hexagonal YCuSi (P6₃/mmc) by r2SCAN -> conventional cell volume (6 atoms) 111.7 Å³
rhombohedral CsPaF₆ (R3̄) by PBEsol -> unit cell volume (hexagonal axes) 477.4 Å³, number of atoms in the cell 24